Simulation summary

formula, symmetry, functional, result
ordered Ba0.25Sr0.5Ca0.25Zr0.5Ti0.5O3, R3m, SevenNet-l3i5 (machine-learned potential), "cell volume V (hexagonal axes, 60 atoms) 825.5 Å³"
MoO3, R3c, r2SCAN+U, volume of the unit cell (hexagonal axes) 1273 Å³; number of atoms in the cell 96; volume per atom 13.26 Å³
RuTlCsF6, F-43m, GGA-PBEsol, unit cell volume (36 atoms) 669.5 Å³
ScGeTe4, Cmc21, rev-vdW-DF2, unit cell volume (Z = 4) 702.5 Å³; volume per atom 29.27 Å³
Mo5Ti, P2/m, MACE-MPA-0 (machine-learned potential), unit cell volume (6 atoms) 94.49 Å³
CaPtCuSi2, I-4m2, r²SCAN, cell volume V 167.3 Å³; number of atoms in the cell 10; volume per atom 16.73 Å³
ZrSi2N4, P-3m1, r²SCAN, volume of the conventional unit cell 78.89 Å³; number of formula units Z 1; volume per atom 11.27 Å³
Sn2Te2Se, R-3m, r²SCAN, "volume of the unit cell (hexagonal axes, 15 atoms) 462.8 Å³"
Ni3Mo, P63/mmc, MACE-MPA-0 (machine-learned potential), unit cell volume (8 atoms) 96.14 Å³
ordered Hf0.5Ti0.5O2, I-4m2, MACE-MPA-0 (machine-learned potential), cell volume 156.2 Å³; number of atoms in the cell 12; volume per atom 13.01 Å³
Ag4TiMg, Cmmm, HSE, cell volume 207.4 Å³; number of formula units Z 2
Zn6Ta7, R-3m, r²SCAN, "volume of the conventional unit cell (hexagonal axes, Z = 3) 616.7 Å³"
BiNbSrKO6, F-43m, MACE-MPA-0 (machine-learned potential), unit cell volume (40 atoms) 607.1 Å³; volume per atom 15.18 Å³
α-quartz GeO2, P3221, rigid-ion Morse (force field), volume of the unit cell (Z = 3) 149.6 Å³
AgCu4Sn, F-43m, SevenNet-l3i5 (machine-learned potential), conventional cell volume 349.6 Å³; number of atoms in the cell 24
Nb2Ru3Sn2, R3m, mBEEF, volume of the conventional unit cell (hexagonal axes) 360.8 Å³; number of formula units Z 3
TaYN2O, Pmc21, MACE-MPA-0 (machine-learned potential), conventional cell volume (Z = 2) 129.1 Å³; volume per atom 12.91 Å³
Ni4Lu3YSb4, P-43m, r²SCAN, unit cell volume 244.4 Å³; number of atoms in the cell 12; volume per atom 20.36 Å³
ordered Cd0.4Hg0.6S0.6Se0.4, R3m, MACE-MPA-0 (machine-learned potential), unit cell volume (hexagonal axes) 849.4 Å³; number of atoms in the cell 30
Pb3GeO5, P-43m, HSE, cell volume V (Z = 1) 153.6 Å³
GeTiO4, P-3m1, GGA-PBEsol, volume of the unit cell (24 atoms) 549.4 Å³; volume per atom 22.89 Å³
Ba(PF6)Cl, R3m, r²SCAN, "unit cell volume (hexagonal axes, 27 atoms) 486.3 Å³"
Ti2PtN, R-3m, HSE, volume of the unit cell (hexagonal axes) 150.2 Å³; number of atoms in the cell 12; volume per atom 12.52 Å³
MgZnSiO4, C2/m, CHGNet 0.3.0 (machine-learned potential), unit cell volume (28 atoms) 304.5 Å³